DFT results

Crystal & Symmetry & Functional & Modulus of elasticity in shear [GPa] & Modulus of elasticity in tension [GPa] & Transverse contraction ratio & Mass density [g/cm^3] & K [GPa] & Ranganathan–Ostoja-Starzewski anisotropy index \\
\hline
CaF$_7$Nb & P2$_1$/m & r²SCAN & 26.2 & 69.2 & 0.32 & 4.07 & 63.6 & 1.9 \\
Hf8C3N4 & C2/m & r²SCAN & 174 & 421 & 0.21 & 13.2 & 246 & 0.02 \\